Computed values

orthorhombic MgCr4SiB4 (Cmmm)
functional: DFT (r2SCAN)
magnetization M: 0.00 Bohr magnetons per atom